[PBEsol] BaMnFeAs2 (I-4m2): conventional cell volume (Z = 2) = 198.1 Å³
[r²SCAN+U] NaMnFeF7 (Cc): conventional cell volume (40 atoms) = 560.4 Å³
[SevenNet-l3i5 (machine-learned potential)] HfZr2N3 (P-3m1): conventional cell volume (6 atoms) = 72.54 Å³
[r²SCAN+rVV10] BaSn2P2 (R-3m): conventional cell volume (hexagonal axes) = 410.4 Å³, number of formula units Z = 3
[PBEsol] ZrGeSi (F222): conventional cell volume (Z = 8) = 405.8 Å³
[PBEsol] CuGaSi2O6 (C2/c): conventional cell volume (Z = 4) = 546.5 Å³, volume per atom = 13.66 Å³
[HSE06] Zn3H2I4 (C2/c): conventional cell volume = 1192 Å³, number of formula units Z = 4
[PBEsol] YInN2 (I4_1/amd): conventional cell volume (16 atoms) = 216.2 Å³
[HSE06] Ta2Mn3Ni (R-3m): conventional cell volume (hexagonal axes, 18 atoms) = 228.8 Å³
[rVV10] InGeSbSe4 (R3m): conventional cell volume (hexagonal axes) = 556.6 Å³, number of formula units Z = 3, volume per atom = 26.50 Å³
[HISS+SOC] TaCo2Al5 (I4/mmm): conventional cell volume (Z = 2) = 212.2 Å³, volume per atom = 13.26 Å³
[r²SCAN+D4] CsAuZnTe2 (Cmme): conventional cell volume (20 atoms) = 686.3 Å³
[PET-OMat-S (machine-learned potential)] W2Ru5 (R-3m): conventional cell volume (hexagonal axes) = 305.8 Å³, number of atoms in the cell = 21
[LDA] ScBS2O (Cc): conventional cell volume (20 atoms) = 280.7 Å³
[r²SCAN+rVV10] rhombohedral vanadium triiodide (R-3): conventional cell volume (hexagonal axes, 24 atoms) = 838.8 Å³
[r2SCAN] Zr2InN (R3m): conventional cell volume (hexagonal axes) = 209.9 Å³, number of formula units Z = 3
[r²SCAN+rVV10] PtSi2P4 (P21/c): conventional cell volume (14 atoms) = 241.9 Å³
[PBEsol] CoNi3Si8 (Cmmm): conventional cell volume = 306.8 Å³, number of formula units Z = 2, volume per atom = 12.78 Å³
[r²SCAN+rVV10] CaCr4C4 (I4/m): conventional cell volume = 192.8 Å³, number of atoms in the cell = 18
[r2SCAN] Ti8CrGe2 (Immm): conventional cell volume (22 atoms) = 353.3 Å³, volume per atom = 16.06 Å³
[r2SCAN] NaSrP (P4/nmm): conventional cell volume = 153.6 Å³, number of atoms in the cell = 6
[HSE06] MgZr3N (Pm-3m): conventional cell volume = 91.13 Å³, number of formula units Z = 1, volume per atom = 18.23 Å³
[r2SCAN] La2Ni3IrGe4 (P-4m2): conventional cell volume (Z = 1) = 174.2 Å³
[optB88-vdW] Sn5C (I-4m2): conventional cell volume = 348.4 Å³, number of formula units Z = 2, volume per atom = 29.03 Å³
[PBE] TiAlSi (Fdd2): conventional cell volume (24 atoms) = 369.2 Å³, volume per atom = 15.39 Å³
[PET-OMAD-S (machine-learned potential)] rocksalt lanthanum monotelluride: conventional cell volume = 260.9 Å³, number of formula units Z = 4, volume per atom = 32.61 Å³
[r2SCAN] rocksalt tin telluride: conventional cell volume (8 atoms) = 258.6 Å³
[PBEsol] Ag3HfRh8 (P3m1): conventional cell volume (12 atoms) = 184.4 Å³
[LDA] cubic lead hafnate (Pm-3m): conventional cell volume (5 atoms) = 67.10 Å³, volume per atom = 13.42 Å³
[r²SCAN+U] double perovskite strontium copper tungstate: conventional cell volume = 248.6 Å³, number of formula units Z = 2, volume per atom = 12.43 Å³
[r²SCAN+rVV10] Zr2GaC (P63/mmc): conventional cell volume (8 atoms) = 135.2 Å³
[r2SCAN] CoV2S4 (C2/m): conventional cell volume = 226.7 Å³, number of atoms in the cell = 14